We ran PBEsol on Cu<sub>5</sub>V (space group No. 65) (remark: another spin order may be lower) and found that its magnetic moment is 2.17 μB per formula unit.
When PdSr<sub>2</sub>Zn (space group No. 38) is calculated with r2SCAN+rVV10, the magnetic moment is 0.00 μB per formula unit.